Calculated properties

PuTaO4 (P2/c)
functional: r²SCAN
unit cell volume (Z = 2): 157.8 Å³

monoclinic CsNa3Ga4Sb16 (Pm)
functional: r2SCAN+rVV10
unit cell volume: 758.2 Å³
number of formula units Z: 1
volume per atom: 31.59 Å³

orthorhombic BiGa2AlN4 (Aem2)
functional: r²SCAN
unit cell volume: 419.4 Å³
number of formula units Z: 4

α-TeVO4
functional: PET-OMat-S+D3(BJ) (machine-learned potential)
unit cell volume: 305.4 Å³
number of formula units Z: 4

monoclinic Ag2Nb4O11 (Cc)
functional: r²SCAN
unit cell volume: 833.0 Å³
number of atoms in the cell: 68

rhombohedral bismuth antimonide (R3m)
functional: BEEF-vdW
unit cell volume (hexagonal axes): 217.0 Å³
number of atoms in the cell: 6

tetragonal WTeMo2O12 (I4mm)
functional: SevenNet-l3i5 (machine-learned potential)
unit cell volume (32 atoms): 458.5 Å³
volume per atom: 14.33 Å³

orthorhombic Ti5NbRh6 (Immm)
functional: r²SCAN
unit cell volume (24 atoms): 355.7 Å³

tetragonal LuCoC (P42/mmc)
functional: r2SCAN+rVV10
unit cell volume: 84.72 Å³
number of formula units Z: 2
volume per atom: 14.12 Å³

monoclinic Y3GaSe2 (C2/m)
functional: GGA-PBEsol
unit cell volume: 283.4 Å³
number of atoms in the cell: 12

Pt2Mo-type VNi2 (Immm)
functional: MEAM (force field)
remark: doubtful: it relaxed to a cell whose proportions differ from the given one's by over 8%
unit cell volume (6 atoms): 72.85 Å³

Na3N (Pm-3m)
functional: B3LYP
unit cell volume (4 atoms): 104.4 Å³
volume per atom: 26.10 Å³